Computed values

MgBF<sub>4</sub>I (space group P4<sub>2</sub>/ncm, No. 138) by a learned potential, quasi-harmonic to first order, at constant pressure, on a structure that the potential relaxed and DFT didn't -> C<sub>p</sub> at 300 K (MLIP) 132.3 J/(mol K)
NaKTe (space group Pnma, No. 62) by a learned potential, quasi-harmonic to first order, at constant pressure, on a structure that the potential relaxed and DFT didn't -> C<sub>p</sub> at 300 K (MLIP) 75.6 J/(mol K)
ZrCoBi (space group F-43m) by PET-OMAD, quasi-harmonic to first order, at constant pressure (on a structure that the potential relaxed and DFT didn't) -> C<sub>p</sub> at 300 K (MLIP) 71.7 J/(mol K)
Co<sub>5</sub>LaP<sub>3</sub> (space group Cmcm, No. 63) by a learned potential, quasi-harmonic to first order, at constant pressure, on a structure that the potential relaxed and DFT didn't -> C<sub>p</sub> at 300 K (MLIP) 198.9 J/(mol K)